Simulation summary

[r²SCAN] Mn3Si4 (I4/mmm) (remark: without LO-TO splitting): highest phonon wavenumber at q = 0 (without LO–TO splitting) = 497 cm-1
[PBEsol+U] spinel tricobalt tetroxide: high-frequency dielectric constant ε∞ = 8.13, phonon contribution to the static permittivity = 2.99, index of refraction = 2.85, n_max − n_min = 0.000, reflectivity below the band gap = 0.231, electronic polarisability = 10.9 Å³ per formula unit
[r²SCAN] PdGa2O3 (P2/m) (remark: the magnetic order is undecided): total magnetic moment per atom = 0.00 μB/atom
[r²SCAN] Mg4TiTa3N8 (R-3m): mean atoms-in-molecules (AIM) basin volume for Mg = 4.6 Å3, mean atoms-in-molecules (AIM) basin volume for Ti = 7.8 Å3, mean atoms-in-molecules (AIM) basin volume for Ta = 10.1 Å3, mean atoms-in-molecules (AIM) basin volume for N = 13.4 Å3
[r²SCAN+rVV10] BiF3(101) on a Sb2Te2Se(0001) substrate, lattice match 2: work of separation = 0.278 J/m², closest atomic contact across the interface = 3.07 Å, interfacial dipole energy = 0.503 eV
[r²SCAN] BeAlB (F-43m): shear modulus = 141 GPa, Young's modulus = 321 GPa
[vdW-DF-cx] CdHg2Zn3Te6 (P3m1): volume = 32.2 Å^3/atom
[r²SCAN] Ti4Ir2Pd3 (C2/m): stiffness coefficient c46 = 0.0 GPa